First-principles data

tetragonal La2CoPdC (lanthanum cobalt palladium carbide) (P4/mmm, tetragonal)
functional: TPSS
near-Fermi-level density of states (DOS, window half-width ≈ 0.4 eV): 0.546 states/eV per atom

orthorhombic Pt-Co-Al compound PtCo5Al6 (Cmmm, orthorhombic), at 4 gigapascals
functional: SOGGA
near-Fermi-level density of states (DOS, window half-width ≈ 0.4 eV): 0.499 states/eV per atom
spin polarization near the Fermi level: 20.07 %
largest local spin magnetic moment μ_spin: 0.302 μB

orthorhombic LaMn2Ge2N (Cmmm, orthorhombic)
functional: HSE06
near-Fermi-level density of states (DOS, window half-width ≈ 0.4 eV): 0.387 states/eV per atom
largest local spin magnetic moment μ_spin: 3.797 μB

Ta7Fe6 (R-3m)
functional: r2SCAN
near-Fermi-level density of states (DOS, window half-width ≈ 0.4 eV): 0.813 states/eV per atom
spin polarization near the Fermi level: 9.23 %
largest local spin magnetic moment μ_spin: 2.254 μB

triclinic Ti9O17 (titanium oxide) (P-1, triclinic), +2% isotropic strain within the (010) plane
functional: r2SCAN
near-Fermi-level density of states (DOS, window half-width ≈ 0.4 eV): 0.542 states/eV per atom
energy relative to the unstrained structure: 9.297 meV atom⁻¹
⟨σ_∥⟩ (tension positive): 6.786 GPa

hexagonal Y4As3Te (P63/mmc, hexagonal), neutral Vac_As (site 1 of 2), supercell size: 48 atoms
functional: PBEsol
near-Fermi-level density of states (DOS, window half-width ≈ 0.4 eV): 0.305 states/eV per atom

tetragonal ordered PdGe0.5Si0.5 (P4mm, tetragonal), Pt_Pd (10-fold site), 1 out of 16
functional: AM05
near-Fermi-level density of states (DOS, window half-width ≈ 0.4 eV): 0.278 states/eV per atom

orthorhombic CaCu2O3 (calcium copper oxide) (Pmmn, orthorhombic), Rh_Cu, 12.5% Rh doping
functional: PBEsol
near-Fermi-level density of states (DOS, window half-width ≈ 0.4 eV): 0.436 states/eV per atom

trigonal Ti2Mo2S5Te3 (P3m1, trigonal), +2.25% strain applied along the [1-100] axis
functional: r2SCAN+D3(BJ)-ATM
near-Fermi-level density of states (DOS, window half-width ≈ 0.4 eV): 0.391 states/eV per atom
energy relative to the unstrained structure: 3.086 meV atom⁻¹
axial stress under uniaxial loading (tensile positive): 2.294 GPa

Y4RuIr2 (R-3m)
functional: SOGGA11
near-Fermi-level density of states (DOS, window half-width ≈ 0.4 eV): 0.544 states/eV per atom

monoclinic Hf4SSe3Te4 (Pm, monoclinic), Sc_Hf (site 3 of 4), 1 out of 8
functional: rVV10
near-Fermi-level density of states (DOS, window half-width ≈ 0.4 eV): 0.229 states/eV per atom

orthorhombic Fe-Co-In compound Fe5Co6In (Immm, orthorhombic), +0.8% isotropic strain within the (001) plane
functional: PBEsol
near-Fermi-level density of states (DOS, window half-width ≈ 0.4 eV): 0.822 states/eV per atom
spin polarization near the Fermi level: -57.98 %
largest local spin magnetic moment μ_spin: 2.817 μB
energy relative to the unstrained structure: 1.655 meV atom⁻¹
⟨σ_∥⟩ (tension positive): 2.833 GPa

AgBi2SbTe4 (I4/mmm)
functional: r2SCAN+D3(BJ)-ATM
near-Fermi-level density of states (DOS, window half-width ≈ 0.4 eV): 0.450 states/eV per atom

trigonal ordered Ti0.8Zr0.2S2 (P-3m1, trigonal)
functional: rev-vdW-DF2
near-Fermi-level density of states (DOS, window half-width ≈ 0.4 eV): 0.249 states/eV per atom

tetragonal La2Ir2Pt2P3 (lanthanum iridium platinum phosphide) (I-4m2, tetragonal), Se_P (5-fold site), 1 out of 12
functional: r2SCAN+SOC
near-Fermi-level density of states (DOS, window half-width ≈ 0.4 eV): 0.358 states/eV per atom

hexagonal Ba-Al compound Ba2Al (P-62m, hexagonal)
functional: r2SCAN
near-Fermi-level density of states (DOS, window half-width ≈ 0.4 eV): 1.147 states/eV per atom

tetragonal Hf-Pd compound Hf9Pd11 (I4/m, tetragonal), lattice parameters set to Hf9Ni11 values
functional: HISS
near-Fermi-level density of states (DOS, window half-width ≈ 0.4 eV): 0.441 states/eV per atom

ZrAuGa2 (P4/mmm), Li substituting for Ga, 1 in 16
functional: PBEsol
near-Fermi-level density of states (DOS, window half-width ≈ 0.4 eV): 0.411 states/eV per atom

tetragonal W-Ni-Mg-Zn compound W2Ni6MgZn3 (I4mm, tetragonal)
functional: MS-B86bl
near-Fermi-level density of states (DOS, window half-width ≈ 0.4 eV): 0.521 states/eV per atom
enthalpy of mixing ΔH_mix from the P4/mmm end members WNi3Zn2 and WNi3Mg2: -11.39 meV atom⁻¹

hexagonal VGe2 (vanadium digermanide) (P6222, hexagonal)
functional: r2SCAN-L
near-Fermi-level density of states (DOS, window half-width ≈ 0.4 eV): 0.525 states/eV per atom

trigonal Zr-Co-Pd-Al compound Zr3Co2PdAl3 (P31m, trigonal), neutral Vac_Zr, supercell size: 27 atoms
functional: LDA
near-Fermi-level density of states (DOS, window half-width ≈ 0.4 eV): 0.729 states/eV per atom

tetragonal Sc2TiZnN (scandium titanium zinc nitride) (P4/mmm, tetragonal)
functional: r2SCAN+rVV10
near-Fermi-level density of states (DOS, window half-width ≈ 0.4 eV): 0.491 states/eV per atom

rhombohedral Mg-Sc-Au-Al compound MgScAu4Al2 (R-3m, rhombohedral)
functional: r2SCAN
near-Fermi-level density of states (DOS, window half-width ≈ 0.4 eV): 0.372 states/eV per atom

monoclinic Hf-Zn-Al-Ga compound HfZn3AlGa2 (C2/c, monoclinic)
functional: vdW-DF
near-Fermi-level density of states (DOS, window half-width ≈ 0.4 eV): 0.271 states/eV per atom